Computed values

According to r²SCAN, triclinic GaFeY4 in #2 has a C11 of 73.7 GPa, a C12 of 34.8 GPa, a C13 of 28.0 GPa, a C22 of 75.0 GPa, a C23 of 42.3 GPa and a C33 of 77.7 GPa.
At the r²SCAN level, orthorhombic Al8Co2Sm in #55 shows a C11 of 209 GPa, a C12 of 61.0 GPa, a C13 of 68.3 GPa, a C22 of 191 GPa, a C23 of 75.1 GPa and a C33 of 212 GPa.
According to r2SCAN+rVV10, C12H8MnN2O4 in C2/c has a C11 of 102 GPa, a C12 of 30.6 GPa, a C13 of 26.1 GPa, a C22 of 19.8 GPa, a C23 of 14.3 GPa and a C33 of 34.4 GPa.
According to r²SCAN, monoclinic In3Pd2Ca2 in #12 has a C46 of -0.5 GPa.
According to r2SCAN+U, monoclinic ordered CrSn0.5Ge0.5O4 in #12 has a C44 of 136 GPa, a C55 of 119 GPa, a C66 of 46.2 GPa, a C15 of 8.1 GPa, a C25 of -3.4 GPa and a C35 of 3.1 GPa.
According to r2SCAN+rVV10, C20H20Cl4I2N4 in P-1 has a C45 of 2.2 GPa, a C46 of 2.1 GPa and a C56 of -2.3 GPa.
At the r²SCAN level, cubic InAuMgLa in #216 shows a C11 of 81.7 GPa, a C12 of 55.3 GPa and a C44 of 13.7 GPa.
At the r2SCAN+U level, monoclinic Mn2SrF6 in #12 shows a C46 of 6.5 GPa.